{"formula": "ScPd6Bi", "sg": "P4/mmm", "xc": "GGA-PBEsol", "conventional cell volume (8 atoms) [Å³]": 128.2}
{"formula": "hexagonal BaTiS3", "sg": "P63/mmc", "xc": "r²SCAN", "unit-cell volume (10 atoms) [Å³]": 232.5}